Simulation summary

Crystal; Symmetry; Functional; Result
C9H8N2; Pc, no. 7; r2SCAN+SOC; "spin splitting ΔEVB 0.00 meV; energy separation of the spin-split conduction bands 0.00 meV"
ordered KCuSe0.5S0.5; Amm2, no. 38; r2SCAN+SOC; "spin splitting ΔEVB 0.00 meV; valence-band spin-splitting coefficient α 0.06 eV Å; energy separation of the spin-split conduction bands 0.00 meV"